DFT results

Task: estimate the r2SCAN result for rhombohedral Ti₂MnCo₆As₆ (R3̄).
Answer: total magnetic moment per atom 0.47 μ_B/atom